## Mn2OBr2 (space group I4/mmm)
r²SCAN+U+rVV10 results
volume of the conventional unit cell (10 atoms): 211.4 Å³

## SrAs (space group #187)
DFT (r2SCAN) results
volume of the conventional unit cell: 124.4 Å³
number of atoms in the cell: 4

## MoP (space group P-6m2)
DFT-PBEsol results
volume of the conventional unit cell: 28.29 Å³
number of atoms in the cell: 2

## LaAuAlSi2 (space group I4mm)
hybrid DFT (HSE06) results
volume of the conventional unit cell: 197.7 Å³
number of atoms in the cell: 10
volume per atom: 19.77 Å³